- Ce2(C3H2O6)3·6H2O [R32]: r2SCAN+rVV10 m$_e$* (DOS) 29 mₑ, effective density of states in the conduction band at 300 K 3.9e+21 per cm³, energy separation to the next conduction band of the same spin 0.03 eV, m$_h$* (DOS) 26 mₑ, valence-band effective DOS at 300 K 3.4e+21 per cm³, VB1–VB2 splitting in the spin channel of the VBM 2.89 eV
- Ti$_{10}$BaO$_{20}$ [P-1, No. 2]: r2SCAN+U m$_e$* (DOS) 4.4 mₑ, effective density of states in the conduction band at 300 K 2.3e+20 per cm³, energy separation to the next conduction band of the same spin 0.00 eV, ΔE from CBM to opposite-spin CBM 0.04 eV, m$_h$* 22 mₑ, m$_h$* (DOS) 6.8 mₑ
- MgFe$_3$Cr$_2$VP$_6$O$_{24}$ [P1, No. 1]: r2SCAN+U m$_e$* (DOS) 12 mₑ, effective density of states in the conduction band at 300 K 1e+21 per cm³, energy separation to the next conduction band of the same spin 0.13 eV, ΔE from CBM to opposite-spin CBM 0.16 eV, m$_h$* 17 mₑ, m$_h$* (DOS) 8.0 mₑ
- K$_2$IF$_7$ [C2/c, No. 15]: r2SCAN meta-GGA m$_e$* (DOS) 6.1 mₑ, effective density of states in the conduction band at 300 K 3.8e+20 per cm³, energy of the next conduction band above the lowest one 0.13 eV, m$_h$* 13 mₑ, m$_h$* (DOS) 17 mₑ, valence-band effective DOS at 300 K 1.7e+21 per cm³
- CaSn4Te5 [I4/mmm]: r2SCAN+rVV10 m$_e$* (DOS) 0.71 mₑ, effective density of states in the conduction band at 300 K 1.5e+19 per cm³, energy of the next conduction band above the lowest one 0.06 eV, m$_h$* 0.068 mₑ, m$_h$* (DOS) 0.20 mₑ, valence-band effective DOS at 300 K 2.2e+18 per cm³
- TlCoCrF6 [Cm]: r2SCAN+U m$_e$* (DOS) 4.1 mₑ, effective density of states in the conduction band at 300 K 2.1e+20 per cm³, energy separation to the next conduction band of the same spin 0.56 eV, ΔE from CBM to opposite-spin CBM 1.05 eV, m$_h$* 20 mₑ, m$_h$* (DOS) 13 mₑ
- B$_2$P$_2$N$_2$Br$_4$Cl$_6$ [Cmce, No. 64]: r2SCAN+rVV10 m$_e$* (DOS) 5.9 mₑ, effective density of states in the conduction band at 300 K 3.6e+20 per cm³, energy of the next conduction band above the lowest one 0.00 eV, m$_h$* 9.7 mₑ, m$_h$* (DOS) 14 mₑ, valence-band effective DOS at 300 K 1.3e+21 per cm³
- AgPm$_3$O$_6$ [P-1, No. 2]: r2SCAN meta-GGA m$_e$* (DOS) 2.1 mₑ, effective density of states in the conduction band at 300 K 7.5e+19 per cm³, energy of the next conduction band above the lowest one 3.96 eV, m$_h$* 2.4 mₑ, m$_h$* (DOS) 11 mₑ, valence-band effective DOS at 300 K 8.5e+20 per cm³
- La2Mo2O9 [P1]: r2SCAN meta-GGA m$_e$* (DOS) 13 mₑ, effective density of states in the conduction band at 300 K 1.1e+21 per cm³, energy of the next conduction band above the lowest one 0.08 eV, m$_h$* 6.8 mₑ, m$_h$* (DOS) 9.9 mₑ, valence-band effective DOS at 300 K 7.8e+20 per cm³
- NiMgCl$_4$ [Imma, No. 74]: r2SCAN+U m$_e$* (DOS) 8.8 mₑ, effective density of states in the conduction band at 300 K 6.6e+20 per cm³, energy separation to the next conduction band of the same spin 0.00 eV, m$_h$* 1.9 mₑ, m$_h$* (DOS) 6.1 mₑ, valence-band effective DOS at 300 K 3.8e+20 per cm³
- NASICON-type NaSn$_2$P$_3$O$_{12}$ [R-3, No. 148]: r2SCAN meta-GGA m$_e$* (DOS) 0.51 mₑ, effective density of states in the conduction band at 300 K 9.2e+18 per cm³, energy of the next conduction band above the lowest one 0.67 eV, m$_h$* 13 mₑ, m$_h$* (DOS) 15 mₑ, valence-band effective DOS at 300 K 1.5e+21 per cm³
- Al$_2$SrO$_4$ [Pnma, No. 62]: r2SCAN meta-GGA m$_e$* (DOS) 0.96 mₑ, effective density of states in the conduction band at 300 K 2.3e+19 per cm³, energy of the next conduction band above the lowest one 0.21 eV, m$_h$* 1.8 mₑ, m$_h$* (DOS) 2.1 mₑ, valence-band effective DOS at 300 K 7.4e+19 per cm³